We ran PBEsol on CaZrP (P4/nmm) and found that its unit-cell volume (6 atoms) is 128.5 Å³.

We ran AM05 on Mg3CdO4 (P-6m2) and found that its unit-cell volume is 101.2 Å³ and its number of formula units Z is 1.

When ordered Ta0.125Nb0.875 (P4/mmm) is calculated with MACE-MPA-0 (machine-learned potential), the unit-cell volume (8 atoms) is 146.1 Å³ and the volume per atom is 18.27 Å³.

When spinel CdIn2O4 (Fd-3m) is calculated with CHGNet 0.3.0 (machine-learned potential), the unit-cell volume is 810.8 Å³, the number of formula units Z is 8 and the volume per atom is 14.48 Å³.

We ran rev-vdW-DF2 on Hf2Zr2Se4Te3S (Cm) and found that its unit-cell volume is 643.8 Å³ and its number of formula units Z is 2.

When NaFeO2 (Pna21) is calculated with BEEF-vdW, the unit-cell volume is 224.3 Å³ and the number of atoms in the cell is 16.

When Pt5Al7 (Amm2) is calculated with EAM (force field), the unit-cell volume (Z = 2) is 366.9 Å³.

We ran PBEsol on Pt4NiAl2Si3 (Amm2) and found that its unit-cell volume (Z = 2) is 274.1 Å³ and its volume per atom is 13.70 Å³.

When W2Ge3C5 (I-4m2) is calculated with PET-MAD-S 1.6 (machine-learned potential), the unit-cell volume is 246.7 Å³ and the number of atoms in the cell is 20.

When Ca2Mg3Cu2 (C2/m) is calculated with PBEsol, the unit-cell volume is 309.2 Å³, the number of formula units Z is 2 and the volume per atom is 22.08 Å³.

We ran PET-OMat-S (machine-learned potential) on CsRb2ReO4 (I-4) and found that its unit-cell volume (16 atoms) is 373.9 Å³.

When NaGeSbTe3 (P3m1) is calculated with r²SCAN+rVV10, the unit-cell volume is 177.7 Å³, the number of atoms in the cell is 6 and the volume per atom is 29.61 Å³.